Computed values

Within r2SCAN, Ga8Cu3Lu3 (space group Immm) is found to have a stiffness matrix element C11 of 179 GPa, a stiffness matrix element C12 of 82.7 GPa, a stiffness matrix element C13 of 54.2 GPa, a stiffness matrix element C22 of 118 GPa, a stiffness matrix element C23 of 75.5 GPa and a stiffness matrix element C33 of 166 GPa.

Within r2SCAN + spin-orbit coupling, electrons in Re4Si7 (space group Cm) (remark: The undoped crystal's own electrons and holes change the coefficient by 10 μV/K or more up to 10²⁰ per cm³ at 300 K, up to 10²⁰ at 600 K and up to 10²⁰ at 900 K, and the second set's often at heavier doping and lower temperature too. Those values, of which some even have their sign reversed, hang on the overlap, and on giving electrons and holes the same relaxation time. HSE06 gives these bands a gap of 0.25 eV) is found to have a max. power factor/τ (T = 300 K) of 10 ×10¹⁰ W/(m K² s), a max. power factor/τ (T = 600 K) of 23 ×10¹⁰ W/(m K² s) and a max. power factor/τ (T = 900 K) of 38 ×10¹⁰ W/(m K² s).

Ir6TiSc5 (space group Immm) was studied in r2SCAN, where its unscreened intraband plasma energy equals 4.47 eV, its minimum Drude plasma frequency over polarization directions equals 2.74 eV, its lowest plasmon frequency equals 12.90 eV, its −ε_1/ε_2 at 633 nm equals 0.29, its α_s (opaque sample) equals 42 % and its visible light transmission (VLT) through a 10 nm film equals 35 %.

Within r2SCAN, Ir3Mo2Mg (space group P4/mmm) is found to have a V_zz(Mg) of -0.04 ×10²¹ V/m², a V_zz(Mo) of 1.03 ×10²¹ V/m², an electric field gradient asymmetry η at the molybdenum nucleus of 0.00, a magnitude of the Mo quadrupole coupling constant of 0.550 MHz and a highest nuclear quadrupole resonance frequency of molybdenum of 0.165 MHz.

The (101) surface of RuN2 (space group Pnnm) was studied in r2SCAN, where its r²SCAN adsorption energy of H equals -0.17 eV, its r²SCAN adsorption energy of S equals 0.12 eV and its r2SCAN-calculated ΔΔE_ads(H − S) equals -0.28 eV.

Within r2SCAN, the (111) facet of Sn3Ga2La3 (space group Cmcm) (La-terminated, with La and Ga beneath) is found to have an azimuthally averaged tensile surface stress of 0.7 N/m.

La2ZnO4 (space group Pnma) was studied in r2SCAN with independent particles and HSE06's gap, at long wavelengths, where its Δn(ω→0) in the IPA equals 0.024 and its static refractive index in the independent-particle approximation equals 1.91.

WSnO4 (space group P213) was studied in r2SCAN, where its lowest Γ-point phonon frequency excluding acoustic modes (imaginary reported as negative) equals 48.16 cm^-1.

Within r2SCAN+rVV10 with HSE06 band edges, HfS2 (0001) (P-3m1) grown on Cu2CdSnTe4 (001) (I-42m) is found to have a valence band step from Cu2CdSnTe4 to HfS2 of -1.54 eV and a conduction band step from Cu2CdSnTe4 to HfS2 of -0.20 eV.

Within r2SCAN+U, CrFeCoO4 (space group P4_1) is found to have a V_zz(Co) of 9.95 ×10²¹ V/m², an electric field gradient asymmetry η at the cobalt nucleus of 0.68, a magnitude of the Co quadrupole coupling constant of 101 MHz, a highest nuclear quadrupole resonance frequency of cobalt of 20.6 MHz, a V_zz(Fe) of -2.19 ×10²¹ V/m² and an electric field gradient asymmetry η at the iron nucleus of 0.84.

Within MS-B86bl, In5Li (space group P4/mmm) is found to have a V/N of 24 Å3/atom.

ZrLa3O (space group Pm-3m) was studied in PBEsol, where its formation energy from the elements equals -1.1 eV atom⁻¹.

Within LDA, AlV2B2 (space group Cmmm) is found to have a net spin moment of 0.1 μB/atom.

Within r2SCAN, Ir6MgSi4 (space group P-6m2) is found to have a formation energy from the elements of -0.7 eV atom⁻¹.

Within r2SCAN+rVV10 with HSE06 band edges, a Ga-on-Al antisite (GaAl) in Al2GaSb3 (space group Cc) (site 4a at 0.0 0.42 1.0, in the growth that favours it most) is found to have a defect formation enthalpy with the Fermi energy at midgap of -0.03 eV.

Within r2SCAN, CoK2O3 (space group C2/m) is found to have a V/N of 18 Å3/atom.

scheelite-type calcium molybdenum oxide (space group I4_1/a) was studied in r2SCAN, where its static dielectric constant κ equals 11. Measurements on CaMoO4 (I41/a) find a static permittivity of 9.5 (ceramic, microwave, sintered with Y2O3-Li2O aid at 775 C).

Within r2SCAN+rVV10 with HSE06 band edges, a Bi-site vacancy (VBi) in SnBi4Te7 (space group P-3m1) (site 2d at 1/3 2/3 0.16, in the growth that favours it most) is found to have a defect formation energy of the +1 charge state for E_F at the valence band edge of 0.90 eV and a defect formation energy of the -3 charge state for E_F at the valence band edge of 1.50 eV.

Within r2SCAN, PtPdTa2 (space group Cmmm) is found to have a V/N of 16 Å3/atom.

Within PET-OMat-S (machine-learned potential), thortveitite-type manganese(II) diarsenate (remark: not the ground state) is found to have a lowest Γ-point phonon frequency excluding acoustic modes (imaginary reported as negative) of -112.1 cm^-1.

Within HSE06, Tb2Hf2O5S2 (space group I4/mmm) (remark: 4f levels left out) is found to have a calculated direct band gap of 3.50 eV, a calculated electronic band gap E_g with SOC included of 3.42 eV and a calculated minimum vertical band gap in the presence of SOC of 3.42 eV.

Within r2SCAN+rVV10, SnSe (space group I4/m) is found to have a calculated direct band gap of 1.44 eV and a calculated electronic band gap E_g with SOC included of 0.99 eV. In the lab, SnSe (orthorhombic distorted rocksalt) shows a band gap of 0.9 eV. In the lab, SnSe (orthorhombic, Pnma) shows a smallest direct gap of 1.2 eV (300 K).

In2MgSeS3 (space group P4_1) was studied in r2SCAN+rVV10, where its shallow-donor binding energy in the hydrogenic effective-mass approximation equals 13.0 meV, its effective donor Bohr radius a_D equals 42.6 angstrom and its static dielectric constant for point-charge screening equals 12.9.

A neutral Cu-site vacancy (VCu) in CuSbSe (space group Pnma) (24-atom cell, from the pure elements) was studied in LDA (remark: doubtful: it includes the strain energy of another functional's geometry), where its formation enthalpy equals 0.3 eV.